Compound	Space group	System	Method	Remark	Specific surface energy [J/m^2]
HgS (011) surface	Pnma, No. 62	-	r2SCAN	-	0.16
Mn3Fe4 (11-20) surface	R3m, No. 160	4.9 Å slab	PBEsol	not the ground state; doubtful	3.28
MoSi2-type Hf2Cu (102) surface	-	-	r2SCAN	-	2.10
MnGe2O6 (110) surface	P42/mnm, No. 136	-	r2SCAN	-	1.14
MgY2Sc (110) surface	P4/mmm, No. 123	9.9 Å slab	PET-MAD-S 1.6 (machine-learned potential)	-	1.04
Sr4Ca3Au2 (010) surface	C2/m, No. 12	8.3 Å slab	PET-MAD-S 1.6 (machine-learned potential)	-	0.50
KBr	Pm-3m	(321) surface	r2SCAN	-	0.19
ScPt2Si (110) surface	Cmcm, No. 63	-	r²SCAN+rVV10	-	2.11